Simulation summary

According to r2SCAN+rVV10 and r2SCAN, brushite CaHPO4·2H2O (remark: signs depend on the cell's orientation) has a piezoelectric strain constant d11 of 2.1 pC/N, a piezoelectric strain constant d12 of -0.4 pC/N, a piezoelectric strain constant d13 of 0.6 pC/N, a piezoelectric strain constant d15 of 1.8 pC/N, a piezoelectric strain constant d24 of -1.4 pC/N and a piezoelectric strain constant d26 of 2.0 pC/N.

At the DFT-r2SCAN level, Zn4B6O12Se in I-43m (remark: signs depend on the cell's orientation) shows a piezoelectric strain constant d14 of -0.4 pC/N.